PuAuBaS3 in Cmcm by DFT-r2SCAN → site-projected magnetic moment of Pu 4.77 μB
NpHgTl2I6 in R3 by r2SCAN+U → site-projected magnetic moment of Np 3.19 μB
NiLi2P4O12 in Cc by r2SCAN+U → site-projected magnetic moment of Ni 1.74 μB
ZrNp2Rb3Se6 in C2/m by r2SCAN+rVV10 → site-projected magnetic moment of Np 3.76 μB, site-projected magnetic moment of Zr 0.47 μB
YbEu2SbO6 in P21/c by DFT-r2SCAN → site-projected magnetic moment of Eu 6.57 μB, site-projected magnetic moment of Yb -0.53 μB
ZnCo3YB in P6/mmm by DFT-r2SCAN → site-projected magnetic moment of Co 0.98 μB, site-projected magnetic moment of Zn -0.03 μB, site-projected magnetic moment of B -0.07 μB
Ni9CoMn2 in P4/mmm by DFT-r2SCAN → site-projected magnetic moment of Mn 3.57 μB, site-projected magnetic moment of Co 2.17 μB
Ir2NiCo2 in P-1 by DFT-r2SCAN → site-projected magnetic moment of Ni 0.78 μB
Ti6FeZn in I4/mmm by DFT-r2SCAN → site-projected magnetic moment of Fe -1.72 μB, site-projected magnetic moment of Zn 0.04 μB
Cs3Re4O16P3 in P-43m by DFT-r2SCAN → site-projected magnetic moment of Re 0.26 μB
CrGaPt2O8 in Cmmm by DFT-r2SCAN → site-projected magnetic moment of Pt -0.11 μB, site-projected magnetic moment of Cr 1.67 μB
Cr4GeSe8 in R-3m by DFT-r2SCAN → site-projected magnetic moment of Ge -0.03 μB